First-principles data

Task: estimate the DD-RSH-CAM result for Y on Sr's site in KSrCoH6 (space group F-43m) (remark: further charges may be stable).
Answer: transition level above valence band (+1/0) 5.04 eV and transition level below conduction band (+1/0) 1.88 eV

Q: What does HSE give for a F interstitial in BaTaF7 (space group Pa-3)?
A: The transition level above valence band (+1/0) is 1.67 eV, the transition level below conduction band (+1/0) is 6.39 eV, the transition level above valence band (0/-1) is 2.29 eV and the transition level below conduction band (0/-1) is 5.78 eV.

Task: estimate the r2SCAN with HSE06 band edges result for Se at the Sb position in half-Heusler ZrRhSb (remark: further charges may be stable).
Answer: transition level above valence band (+1/0) 1.49 eV and transition level below conduction band (+1/0) 0.05 eV

Q: What does HSE give for O at the F position in scheelite-type SrZnF4?
A: The transition level above valence band (+2/+1) is 1.20 eV, the transition level below conduction band (+2/+1) is 6.41 eV, the transition level above valence band (+1/0) is 1.74 eV, the transition level below conduction band (+1/0) is 5.86 eV, the transition level above valence band (0/-1) is 3.64 eV and the transition level below conduction band (0/-1) is 3.96 eV.

Task: estimate the HSE result for K at the Ba position in Ba2CaBi2 (space group Cmc21) (at (0, 0.04, 0), Wyckoff 4a).
Answer: transition level above valence band (0/-1) 0.04 eV and transition level below conduction band (0/-1) 1.32 eV

Q: What does r2SCAN with HSE06 band edges give for N on S's site in Cu2CdSnSe2S2 (space group C2)?
A: The transition level above valence band (0/-1) is 0.10 eV and the transition level below conduction band (0/-1) is 0.76 eV.

Q: What does r2SCAN with HSE06 band edges give for K vacancy in K4Er3ScO8 (space group R-3m) (site 3a at 0 0 0) (remark: further charges may be stable; 4f levels left out)?
A: The transition level above valence band (0/-1) is 0.93 eV and the transition level below conduction band (0/-1) is 4.57 eV.

Task: estimate the r2SCAN with HSE06 band edges result for a vacancy on the Ca sublattice in Li4Ca(BO3)2 (space group Pnnm) (remark: further charges may be stable).
Answer: transition level above valence band (-1/-2) 2.46 eV and transition level below conduction band (-1/-2) 4.22 eV

Task: estimate the DD-RSH-CAM result for Cl at the S position in Ge2P2S6 (space group Pc) (at (0.48, 0.45, 0.28), Wyckoff 2a).
Answer: transition level above valence band (+1/-1) 1.57 eV and transition level below conduction band (+1/-1) 1.63 eV

Task: estimate the r2SCAN with HSE06 band edges result for P at the Si position in CaMg3SiN4 (space group I41/a).
Answer: transition level above valence band (+1/0) 3.50 eV and transition level below conduction band (+1/0) 0.21 eV

Task: estimate the r2SCAN with HSE06 band edges result for Mg on Al's site in Al4C2SeS (space group I-4).
Answer: transition level above valence band (0/-1) 0.98 eV and transition level below conduction band (0/-1) 1.31 eV

Task: estimate the PBE0 result for B on Si's site next to Ti on Hf's site in HfSiO4 (space group I41/amd) (remark: the host may rearrange around B_Si–Ti_Hf(+1); the host may rearrange around B_Si–Ti_Hf(+2)).
Answer: transition level above valence band (+2/+1) 0.54 eV

Task: estimate the HSE result for W on Hf's site next to a vacancy of Hf in monoclinic HfO2 (space group P21/c) (remark: the host may rearrange around W_Hf–v_Hf(+1); W_Hf–v_Hf can rearrange into a lower defect).
Answer: transition level above valence band (+1/-2) 1.55 eV and transition level below conduction band (+1/-2) 4.14 eV

Q: What does r2SCAN with HSE06 band edges give for a Sc interstitial in Sc3InS6 (space group R3) (remark: further charges may be stable)?
A: The transition level above valence band (+3/+2) is 1.57 eV, the transition level below conduction band (+3/+2) is 0.83 eV, the transition level above valence band (+2/+1) is 1.69 eV and the transition level below conduction band (+2/+1) is 0.71 eV.

Q: What does r2SCAN with HSE06 band edges give for Mo at the vanadium position in strontium metavanadate (space group C2/m) (remark: The perfect crystal gains by a distortion that a defect or a carrier set off in another calculation, so it is probably unstable at 0 K, and these numbers are for the undistorted form)?
A: The transition level above valence band (+1/0) is 3.15 eV.

Q: What does HSE give for C at the La position in A-lanthanum oxide (remark: C_La can rearrange into a lower defect; the host may rearrange around C_La(+3))?
A: The transition level above valence band (+4/+3) is 0.37 eV and the transition level below conduction band (+4/+3) is 4.94 eV.